First-principles data

We ran PET-MAD-S 1.6 (machine-learned potential) on PbZrO3 (Amm2) and found that its volume of the conventional unit cell (10 atoms) is 146.4 Å³ and its volume per atom is 14.64 Å³.
We ran DFT-PBEsol on Hf4Te3Se (C2) and found that its volume of the conventional unit cell is 348.9 Å³ and its number of formula units Z is 2.
When CuHg(SeO₃)₂ (P2₁/c, no. 14) is calculated with DFT (LDA), the volume of the conventional unit cell is 549.2 Å³, the number of formula units Z is 4 and the volume per atom is 13.73 Å³.
We ran DFT-r2SCAN on Li₂CaMgAl₂N₄ (P1̄, no. 2) and found that its volume of the conventional unit cell (20 atoms) is 214.8 Å³.
When NaPt₃Al (P6/mmm, no. 191) is calculated with PW91, the volume of the conventional unit cell (Z = 2) is 176.6 Å³.
When A15 niobium-germanium (Pm3̄n, no. 223) is calculated with DFT-r2SCAN, the volume of the conventional unit cell (8 atoms) is 136.3 Å³.
We ran DFT-PBEsol on KMg₂Zn₂P₃ (R3̄m, no. 166) and found that its volume of the conventional unit cell (hexagonal axes) is 506.4 Å³, its number of atoms in the cell is 24 and its volume per atom is 21.10 Å³.
When IFCl₂ (P1̄, no. 2) is calculated with PET-MAD-S 1.6+D3(BJ) (machine-learned potential), the volume of the conventional unit cell is 209.4 Å³ and the number of formula units Z is 2.